Calculated properties

Ca3MnZr4F24 [Pm-3m] was studied in PET-OMat corrected by r2SCAN, by heating in classical dynamics, where its temperature of its mean structure's first change of symmetry in dynamics under a potential corrected by DFT equals 225 K. La6PtP2Se3 [C2/m] was studied in r2SCAN+rVV10, where its states at Fermi level with spin-orbit coupling equals 0.55 per eV per atom.